{"compound": "orthorhombic Cd4OS3", "space_group": "Pmn21", "method": "r2SCAN meta-GGA", "cell volume [Å³]": 363.0, "number of formula units Z": 2}
{"compound": "tetragonal Ti5TaAu2", "space_group": "P-4m2", "method": "r2SCAN+D3(BJ)-ATM", "cell volume [Å³]": 131.6, "number of formula units Z": 1, "volume per atom [Å³]": 16.45}